DFT results

- BAs$_{0.508}$P$_{0.492}$ (F$\bar{4}$3m, no. 216), random substitutional alloy: HSE06 calculated electronic band gap E$_{g}$ with SOC included 1.83 eV, calculated bandgap bowing coefficient b 0.10 eV
- SrMoP$_{2}$O$_{8}$ (P$\bar{1}$, no. 2): r²SCAN+U electric field gradient (EFG) V$_{zz}$ at strontium nuclei 7.86 ×10²¹ V/m², EFG asymmetry (Sr) 0.11, Sr NQCC (absolute value) 58.0 MHz, position of the highest-frequency peak in the strontium NQR spectrum 9.65 MHz, electric field gradient (EFG) V$_{zz}$ at molybdenum nuclei 8.96 ×10²¹ V/m², EFG asymmetry (Mo) 0.35
- Bi$_{2}$La$_{6}$Sb$_{3}$Te (C2/m, no. 12): r²SCAN+rVV10 La 5d projected DOS at the Fermi level (states/eV per La atom) 0.34, La 4f projected DOS at the Fermi level (states/eV per La atom) 0.046, Bi 6s projected DOS at the Fermi level (states/eV per Bi atom) 0.001, Bi 6p projected DOS at the Fermi level (states/eV per Bi atom) 0.066, Sb 5s projected DOS at the Fermi level (states/eV per Sb atom) 0.001, Sb 5p projected DOS at the Fermi level (states/eV per Sb atom) 0.054
- Al$_{2}$Ag$_{2}$Te$_{3}$Se (C2, no. 5): r²SCAN and r²SCAN+rVV10 largest component of the Pockels tensor 4.32 pm/V, largest EO figure of merit n³r 85.1 pm/V, highest n³r normalized by the relative permittivity in the field direction 9.12 pm/V
- intermetallic VTcAl (P$\bar{3}$m1, no. 164): r²SCAN V/N 13.9 Å³ per atom
- BaAg$_{2}$MnBr$_{8}$ (barium silver manganese bromide) (P$\bar{1}$, no. 2): r²SCAN+U+rVV10 CBM effective mass 1.90 m_0
- intermetallic Eu$_{3}$Bi$_{2}$ (P$\bar{3}$m1, no. 164): SevenNet-0 (machine-learned potential) frequency of the lowest Γ-point optical mode (negative values denote imaginary frequencies) 37.79 cm^-1
- Cu3VO6 (Cmc21): r²SCAN shear modulus 32.8 GPa, modulus of elasticity 83.4 GPa, Poisson's ratio 0.27, mass per unit volume 4.50 g/cm^3, incompressibility K 48.6 GPa, A^U 1.8
- Ba$_{3}$Cu$_{3}$Sc$_{4}$O$_{12}$ (barium copper scandium oxide) (I4/mcm, no. 140): r²SCAN (remark: without LO-TO splitting) top zone-centre optical mode 693 cm^-1
- BaPdTe (barium palladium telluride) (I4$_{1}$md, no. 109), holes in the valence band: r²SCAN + spin-orbit coupling (remark: The undoped crystal's own electrons and holes change the coefficient by 10 μV/K or more up to 10¹⁸ per cm³ at 600 K and up to 10¹⁹ at 900 K, and the second set's often at heavier doping and lower temperature too. Those values hang on the gap, and on giving electrons and holes the same relaxation time. r2SCAN usually makes a gap too narrow. HSE06 gives these bands a gap of 1.08 eV) Seebeck coefficient S at T = 900 K and doping concentration 1e+18 cm⁻³ 189 μV/K, Seebeck coefficient S at T = 900 K and doping concentration 1e+19 cm⁻³ 364 μV/K, Seebeck coefficient S at T = 900 K and doping concentration 1e+20 cm⁻³ 306 μV/K, Seebeck coefficient S at T = 900 K and doping concentration 1e+21 cm⁻³ 128 μV/K
- RbNaS (rubidium sodium sulfide) (P4/nmm, no. 129), $\mathrm{S_{i}}$: HSE06 (2+/0) level relative to the valence band maximum 0.25 eV, (2+/0) level's depth below the conduction band minimum 3.22 eV, (0/2−) level relative to the valence band maximum 3.39 eV, (0/2−) level's depth below the conduction band minimum 0.07 eV
- HfPd6Cu (P4/mmm): r²SCAN absorption cross section per particle volume (C$_{abs}$/V) for a small sphere immersed in water, 400 to 700 nm 11 μm²/μm³, absorption cross section per particle volume (C$_{abs}$/V) for a small sphere immersed in water, 700 to 1350 nm 6.2 μm²/μm³